Calculated properties

When MnZn2CoSe4 [P-42m] (+1.5% uniaxial strain along [001]) is calculated with MACE-MPA-0 (machine-learned potential) (remark: doubtful: it relaxed to a cell whose proportions differ from the given one's by over 8%), the lowest q = 0 optical phonon frequency ν_opt (minus sign if imaginary) is 54.62 cm⁻¹.
We ran SOGGA on ReFe2Ni [P4/mmm, #123] (at a pressure of 2.5 GPa) (remark: doubtful: it relaxed to a cell whose proportions differ from the given one's by over 8%) and found that its lowest q = 0 optical phonon frequency ν_opt (minus sign if imaginary) is 112.6 cm⁻¹.